r2SCAN with HSE06 band edges run on MgZnO2 in Pmc21, orthorhombic, Al substitutional on Zn (Al_Zn), in the growth that favours it most (remark: further charges may be stable) finished: formation energy with the Fermi level at midgap = -0.92 eV
r2SCAN with HSE06 band edges run on CoPSe in Pbca, orthorhombic, I substitutional on Se (I_Se), in the growth that favours it most (remark: further charges may be stable) finished: formation energy with the Fermi level at midgap = 2.57 eV
r2SCAN with HSE06 band edges run on HgBeS2 in I-42d, N on S's site, in the growth that favours it most finished: formation energy with the Fermi level at midgap = 2.74 eV
r2SCAN with HSE06 band edges run on ZnBeGe2N4 in I-4, tetragonal, O substitutional on N (O_N), in equilibrium with the phases into which the crystal would decompose finished: formation energy with the Fermi level at midgap = 1.43 eV
r2SCAN+rVV10 with HSE06 band edges run on 4H-SnS2 in P63mc, hexagonal, N substitutional on S (N_S), site 2b at 1/3 2/3 0.38, in the growth that favours it most finished: formation energy with the Fermi level at midgap = 3.20 eV
r2SCAN+rVV10 with HSE06 band edges run on CdZnTe2 in R3m, N on Te's site, site 3a at 0 0 0.62, in the growth that favours it most finished: formation energy with the Fermi level at midgap = 2.02 eV
r2SCAN+rVV10 with HSE06 band edges run on MoO3-II, interstitial Cu (Cu_i), in equilibrium with the phases into which the crystal would decompose (remark: further charges may be stable) finished: formation energy with the Fermi level at midgap = 0.66 eV
r2SCAN with HSE06 band edges run on PrBO3 in Pnma, interstitial Pr, in the growth that favours it most finished: formation energy with the Fermi level at midgap = 4.39 eV
r2SCAN with HSE06 band edges run on Be2TeS in I-42d, tetragonal, Li substitutional on Be (Li_Be), in the growth that favours it most (remark: further charges may be stable) finished: formation energy with the Fermi level at midgap = 0.45 eV
r2SCAN+rVV10 with HSE06 band edges run on Zn3BeTe4 in P-43m, cubic, Zn self-interstitial (Zn_i), in the growth that favours it most (remark: further charges may be stable) finished: formation energy with the Fermi level at midgap = 2.90 eV
r2SCAN+rVV10 with HSE06 band edges run on matlockite-type BiOCl, O self-interstitial (O_i), in the growth that favours it most finished: formation energy with the Fermi level at midgap = 2.39 eV
r2SCAN+rVV10 with HSE06 band edges run on high-temperature GeS2, antisite S on the Ge sublattice (S_Ge), site 4e at 0.34 0.5 0.7, in the growth that favours it most (remark: further charges may be stable) finished: formation energy with the Fermi level at midgap = 2.06 eV
r2SCAN+rVV10 with HSE06 band edges run on Cd2SnSiAs4 in I-4, tetragonal, Al substitutional on Si (Al_Si), in the growth that favours it most finished: formation energy with the Fermi level at midgap = 0.29 eV
r2SCAN with HSE06 band edges run on Ga3AlO6 in P-1, triclinic, antisite Al on the Ga sublattice (Al_Ga), site 2i at 0.11 0.18 0.7, in the growth that favours it most finished: formation energy with the Fermi level at midgap = -0.01 eV
r2SCAN+rVV10 with HSE06 band edges run on PNF2 in Cmc21, orthorhombic, vacancy on the F sublattice (V_F), in the growth that favours it most (remark: further charges may be stable) finished: formation energy with the Fermi level at midgap = 1.82 eV
r2SCAN with HSE06 band edges run on CuGaOS in P21/c, monoclinic, F substitutional on S (F_S), in the growth that favours it most finished: formation energy with the Fermi level at midgap = 1.15 eV
r2SCAN with HSE06 band edges run on Zn2GaPN4 in I-4, tetragonal, vacancy on the N sublattice (V_N), in equilibrium with the phases into which the crystal would decompose (remark: further charges may be stable) finished: formation energy with the Fermi level at midgap = 2.30 eV
r2SCAN with HSE06 band edges run on ZnAlAsSe in R3m, Se vacancy, in the growth that favours it most (remark: further charges may be stable) finished: formation energy with the Fermi level at midgap = 2.36 eV
r2SCAN with HSE06 band edges run on AgCuHgSiS4 in I-4, tetragonal, Mg substitutional on Cu (Mg_Cu), in the growth that favours it most finished: formation energy with the Fermi level at midgap = 0.35 eV
r2SCAN+rVV10 with HSE06 band edges run on 2H-MoS2 in P63/mmc, Cu on Mo's site, in the growth that favours it most finished: formation energy with the Fermi level at midgap = 3.53 eV
r2SCAN+rVV10 with HSE06 band edges run on ZnBr2 in I41/acd, tetragonal, interstitial Li (Li_i), in the growth that favours it most (remark: further charges may be stable) finished: formation energy with the Fermi level at midgap = 0.10 eV
r2SCAN with HSE06 band edges run on LaAuO in P4/nmm, interstitial H, in the growth that favours it most (remark: The perfect crystal gains by a distortion that a defect or a carrier set off in another calculation, so it is probably unstable at 0 K, and these numbers are for the undistorted form) finished: formation energy with the Fermi level at midgap = 0.74 eV
r2SCAN with HSE06 band edges run on SrGaTaO5 in C2/c, monoclinic, vacancy on the Ga sublattice (V_Ga), in the growth that favours it most (remark: further charges may be stable) finished: formation energy with the Fermi level at midgap = 2.49 eV
r2SCAN with HSE06 band edges run on AgScS2 in P-3m1, Zr on Sc's site, in the growth that favours it most (remark: further charges may be stable) finished: formation energy with the Fermi level at midgap = 0.41 eV